DFT results

Formula	Space group	Method	Remark	Result
ZnGeSe3	I-42d, tetragonal	r²SCAN+rVV10	-	total spin moment 0.00 μB/formula unit
Ga2VO4	Imma, orthorhombic	DFT (r2SCAN)	-	net moment per formula unit 0.00 μB
FePt3	I4/mmm, tetragonal	DFT (LDA)	-	total spin moment 3.66 μB/formula unit
CoSi2P4	C2	DFT (r2SCAN)	-	net moment 0.00 μB per formula unit
B2TeO6	R-3, rhombohedral	r²SCAN+rVV10	-	magnetic moment 0.00 μB per formula unit
NaAu4Al4	I422	DFT (r2SCAN)	-	net moment 0.00 μB/formula unit
Be3TlNiF9	P-6c2, hexagonal	PBE+U	another spin order may be lower	magnetic moment 2.00 μB per formula unit
YbCuW2O8	P2/c, monoclinic	r²SCAN+U	the magnetic order is undecided	net magnetic moment per formula unit 1.00 μB
ReSeTe	P-3m1	r²SCAN+rVV10	another spin order may be lower	net moment 0.97 μB per formula unit
Se5S	C2, monoclinic	r²SCAN+rVV10	-	total spin moment 0.00 μB per formula unit
cubic VN	-	r²SCAN-L	in its own antiferromagnetic order	total spin moment per formula unit 0.00 μB
Mo2N3	P63/mcm	DFT (r2SCAN)	-	total magnetic moment per formula unit 0.00 μB